Computed values

According to HSE, the oxygen–hydrogen complex (O$_{\mathrm{i}}$–H$_{\mathrm{i}}$) in quartz (SiO$_2$) (P3$_2$21, no. 154) has a total spin moment for q = +1 of 0 μB, a total spin moment for q = 0 of 1 μB and a total spin moment for q = -1 of 0 μB.